crystal & space group & system & method & G0W0 quasiparticle band gap including spin-orbit coupling (r2SCAN starting point) [eV] & CBM spin splitting (G0W0+SOC, r²SCAN starting point) [eV] & energy of the lowest unoccupied d level above the conduction band minimum (G0W0 on r2SCAN, with SOC) [eV] \\
\hline
nickel monoxide (NiO) & Fm-3m, No. 225 & start: r²SCAN & spin-polarised G0W0 from r2SCAN (with r2SCAN+U's spin-orbit coupling added) & 3.65 & 0.00 & 0.24 \\